formula	space group	case	functional	average volume per atom [A^3/atom]
In₂PbCl₂Br₂	C2/m	+2.4% biaxial strain in the (001) plane	r2SCAN+rVV10	32.7